Computed values

Formula, Symmetry, Method, Result
KTl4Cl5, Immm, r²SCAN+rVV10, density of states effective mass for electrons 0.92 m_0; effective density of states in the conduction band at 300 K 2.2e+19 cm^-3; spacing of the two lowest CBs 0.20 eV; effective hole mass 0.81 m_0; m_dh* 1.5 m_0; effective valence band density of states (300 K) 4.7e+19 cm^-3
CaLa9Cr5Ti5O30, "P1, no. 1", r²SCAN+U, density of states effective mass for electrons 6.7 m_0; effective density of states in the conduction band at 300 K 4.3e+20 cm^-3; energy of the next same-spin conduction band above the lowest conduction band 0.04 eV; opposite-spin CB edge relative to the overall CB minimum 0.03 eV; effective hole mass 6.4 m_0; m_dh* 5.0 m_0
Tutton salt Rb2Ni(SeO4)2·6H2O, -, r²SCAN+U, density of states effective mass for electrons 0.53 m_0; effective density of states in the conduction band at 300 K 9.7e+18 cm^-3; energy of the next same-spin conduction band above the lowest conduction band 0.50 eV; opposite-spin CB edge relative to the overall CB minimum 0.01 eV; effective hole mass 8.6 m_0; m_dh* 5.4 m_0
BaMo2(P2O7)2, "C2/c, no. 15", r²SCAN+U, density of states effective mass for electrons 3.0 m_0; effective density of states in the conduction band at 300 K 1.3e+20 cm^-3; energy of the next same-spin conduction band above the lowest conduction band 0.02 eV; opposite-spin CB edge relative to the overall CB minimum 0.02 eV; effective hole mass 7.9 m_0; m_dh* 6.6 m_0
C14H19NO5S, "P2_1, no. 4", r²SCAN+rVV10, density of states effective mass for electrons 10 m_0; effective density of states in the conduction band at 300 K 8.2e+20 cm^-3; spacing of the two lowest CBs 0.00 eV; effective hole mass 11 m_0; m_dh* 12 m_0; effective valence band density of states (300 K) 1e+21 cm^-3
Fr2Zn3F8, "C2/m, no. 12", r2SCAN, density of states effective mass for electrons 0.44 m_0; effective density of states in the conduction band at 300 K 7.4e+18 cm^-3; spacing of the two lowest CBs 2.23 eV; effective hole mass 8.4 m_0; m_dh* 9.2 m_0; effective valence band density of states (300 K) 7e+20 cm^-3
BaAg2MnV2O8, "P-3, no. 147", r²SCAN+U, density of states effective mass for electrons 5.4 m_0; effective density of states in the conduction band at 300 K 3.2e+20 cm^-3; energy of the next same-spin conduction band above the lowest conduction band 0.03 eV; opposite-spin CB edge relative to the overall CB minimum 0.06 eV; effective hole mass 11 m_0; m_dh* 11 m_0
AgCu2Cl6, "P-1, no. 2", r²SCAN+rVV10, density of states effective mass for electrons 1.7 m_0; effective density of states in the conduction band at 300 K 5.6e+19 cm^-3; energy of the next same-spin conduction band above the lowest conduction band 0.37 eV; opposite-spin CB edge relative to the overall CB minimum 4.26 eV; effective hole mass 2.7 m_0; m_dh* 3.2 m_0
Li2AgNiF6, "P1, no. 1", r²SCAN+U, density of states effective mass for electrons 3.9 m_0; effective density of states in the conduction band at 300 K 2e+20 cm^-3; opposite-spin CB edge relative to the overall CB minimum 3.87 eV; effective hole mass 2.8 m_0; m_dh* 2.5 m_0; effective valence band density of states (300 K) 9.7e+19 cm^-3
MnHf(SO4)3, "R3c, no. 161", r²SCAN+U, density of states effective mass for electrons 7.0 m_0; effective density of states in the conduction band at 300 K 4.7e+20 cm^-3; energy of the next same-spin conduction band above the lowest conduction band 0.00 eV; m_dh* 28 m_0; effective valence band density of states (300 K) 3.8e+21 cm^-3; valence-band separation E_v1 − E_v2 within the VBM spin channel 0.00 eV
Na2UPu2S6, C2/m, r²SCAN+rVV10, density of states effective mass for electrons 8.2 m_0; effective density of states in the conduction band at 300 K 5.9e+20 cm^-3; energy of the next same-spin conduction band above the lowest conduction band 0.00 eV; opposite-spin CB edge relative to the overall CB minimum 0.92 eV; effective hole mass 1.8 m_0; m_dh* 2.8 m_0
Ba3As2S8, "P2_1/c, no. 14", r²SCAN+rVV10, density of states effective mass for electrons 0.70 m_0; effective density of states in the conduction band at 300 K 1.5e+19 cm^-3; spacing of the two lowest CBs 0.15 eV; effective hole mass 1.2 m_0; m_dh* 1.8 m_0; effective valence band density of states (300 K) 6.3e+19 cm^-3